Calculated properties

compound  method  result
ZnGa2O4(100) [Fd-3m] with an AgGaS2(101) [I-42d] overlayer  r2SCAN+rVV10  minimum atom–atom distance between film and substrate 1.83 Å; dipole-induced potential shift at the interface -0.30 eV
RbTmO2(0001) [R-3m] with an YSe(100) [Fm-3m] overlayer  r2SCAN+rVV10  minimum atom–atom distance between film and substrate 3.74 Å; dipole-induced potential shift at the interface 1.27 eV
Tm2O2S(01-11) [P-3m1] with a SiO2(10-10) [P3221] overlayer  r2SCAN+rVV10  minimum atom–atom distance between film and substrate 1.63 Å
CuBr(110) [F-43m] with a Pt(110) [Fm-3m] overlayer  r2SCAN+rVV10  minimum atom–atom distance between film and substrate 2.47 Å; dipole-induced potential shift at the interface 0.475 eV